Computed values

compound & space group & functional & remark & enthalpy of mixing ΔH$_{mix}$ from the F-43m end members SiC and SiGe [meV per atom] \\
\hline
cubic Si$_{4}$Ge$_{3}$C & P-43m & LDA & doubtful: it includes the strain energy of another functional's geometry & 266.0 \\